Zr3Ni3Sb4 (I-43d, #220)
functional: r²SCAN, harmonic
ratio of the lowest phonon gap's upper edge to its lower (1 if there is no gap) by r2SCAN: 1.13
top of the phonon spectrum by r2SCAN: 273 cm⁻¹
lowest optical phonon at Γ (negative if imaginary) by r2SCAN: 94 cm⁻¹
mean frequency of Sb's vibrations by r2SCAN: 142 cm⁻¹
root-mean-square displacement of Sb along one axis at 298 K by r2SCAN: 0.069 Å
root-mean-square displacement of Sb along one axis at 0 K by r2SCAN: 0.0336 Å

Zn2(PO4)(OH) (P-1, #2)
functional: r²SCAN, harmonic
ratio of the lowest phonon gap's upper edge to its lower (1 if there is no gap) by r2SCAN: 1.02
top of the phonon spectrum by r2SCAN: 3639 cm⁻¹
lowest optical phonon at Γ (negative if imaginary) by r2SCAN: 93 cm⁻¹